Within r²SCAN+U shifted to the HSE06 gap, Mn2WO5 (space group C2/c) is found to have a principal refractive index at 589 nm (axis inclined 7° to c) of 2.33, a refractive index (589 nm, nearly ⊥ bc plane) of 2.51 and a RI at 589 nm (along b) of 2.54.
Within r²SCAN shifted to the HSE06 gap, NbON (space group C2/m) is found to have a principal refractive index at 589 nm (axis inclined 32° to c) of 2.66, a refractive index for 589 nm light polarised at an angle of 16° to the a-axis of 2.78 and a RI at 589 nm (along b) of 3.35.
Within r²SCAN+rVV10 shifted to the HSE06 gap, UHSeS (space group R3m) is found to have a RI at 589 nm (polarization ⊥ c) of 3.28 and a refractive index at 589 nm for light polarized along c of 3.09.
Within r²SCAN+rVV10 shifted to the HSE06 gap, Tl3NdEr2S6 (space group C2/m) is found to have an index of refraction along a at a wavelength of 589 nm of 2.75, a RI at 589 nm (along b) of 2.75 and a refractive index at 589 nm normal to the ab plane of 2.84.
LuSb2O4I (space group P4/mmm) was studied in r²SCAN shifted to the HSE06 gap with spin–orbit coupling, where its RI at 589 nm (polarization ⊥ c) equals 2.95 and its refractive index at 589 nm for light polarized along c equals 2.89.
Experiment gives Fe3(PO4)2·8H2O (C2/m) a refractive index of 1.6 (vivianite, at 589 nm, single value). Within r²SCAN+U+rVV10 shifted to the HSE06 gap, vivianite (Fe3(PO4)2·8H2O) is found to have a refractive index for 589 nm light polarised at an angle of 18° to the a-axis of 1.63, a RI at 589 nm (along b) of 1.64 and a principal refractive index at 589 nm (axis inclined 32° to c) of 1.67.
Within r²SCAN+rVV10 shifted to the HSE06 gap, Ba2AlPuS5 (space group Cmc21) is found to have an index of refraction along a at a wavelength of 589 nm of 2.64, a RI at 589 nm (along b) of 2.33 and a refractive index at 589 nm for light polarized along c of 2.30.
NiMn15O32 (space group R-3m) was studied in r²SCAN+U shifted to the HSE06 gap, where its RI at 589 nm (polarization ⊥ c) equals 2.60 and its refractive index at 589 nm for light polarized along c equals 2.63.
Within r²SCAN+rVV10 shifted to the HSE06 gap, CsRbInBr3 (space group Cmmm) is found to have an index of refraction along a at a wavelength of 589 nm of 2.17, a RI at 589 nm (along b) of 2.01 and a refractive index at 589 nm for light polarized along c of 1.91.
Within r²SCAN+U shifted to the HSE06 gap, beta-NiB4O7 is found to have an index of refraction along a at a wavelength of 589 nm of 1.75, a RI at 589 nm (along b) of 1.75 and a refractive index at 589 nm for light polarized along c of 1.77.
C28H40NiO2P2 (space group P-1) was studied in r²SCAN+rVV10 shifted to the HSE06 gap, where its refractive index for 589 nm light polarised at an angle of 46° to the a-axis equals 1.60, its refractive index n at 30° from [010] (λ = 589 nm) equals 1.81 and its principal refractive index at 589 nm (axis inclined 17° to c) equals 1.86.
LiCa3Si2N5 (space group C2/c) was studied in r²SCAN shifted to the HSE06 gap, where its refractive index for 589 nm light polarised at an angle of 9° to the a-axis equals 2.12, its RI at 589 nm (along b) equals 2.20 and its refractive index at 589 nm for light polarized nearly perpendicular to the ab plane equals 2.20.